DFT results

## orthorhombic CaZrO3 in Pnma
r²SCAN0 results
second-order elastic constant C33: 285 GPa
second-order elastic constant C44: 90.1 GPa
second-order elastic constant C66: 102 GPa

## HfNi2P2 in P-3m1, trigonal
r²SCAN results
magnetization M: 0.00 μB per atom

## Ba3ThSe7 in Imm2, at 600 K
r²SCAN+rVV10 results
single-grain lattice thermal conductivity κ_l (a axis, 100 nm grain): 0.79 W/m·K
κ_L ∥ b (within one 100 nm grain): 0.68 W/m·K
single-grain lattice thermal conductivity κ_l (c axis, 100 nm grain): 0.59 W/m·K

## MgGeAs2(101) (I-42d) on AgInS2(101) (I-42d), coincidence cell 2
r²SCAN+rVV10 results
remark: this method missed its lab check
hole barrier from MgGeAs2 into AgInS2: 0.41 eV
electron barrier from AgInS2 into MgGeAs2: 0.84 eV

## SnGe5 in Imm2, orthorhombic, +4.5% biaxial strain in the (010) plane
GFN1-xTB (tight binding) results
lowest zone-center optical phonon frequency (negative if imaginary): 58.09 cm^-1

## WAsS5 in C2/c, monoclinic
r²SCAN results
average of the 4 shortest interatomic distances from the As site: 2.221 angstrom

## SrBiCuOSe2 in P21/m, monoclinic
r²SCAN results
mean Bader atomic volume of strontium: 18.2 Å^3
mean Bader atomic volume of bismuth: 23.1 Å^3
mean Bader atomic volume of copper: 14.3 Å^3
mean Bader atomic volume of oxygen: 15.5 Å^3
mean Bader atomic volume of selenium: 30.2 Å^3

## V6MoRh in Cmmm
r²SCAN results
hyperbolic bandwidth: 0.00 eV
average interband ε₂ between 800 and 2500 nm: 62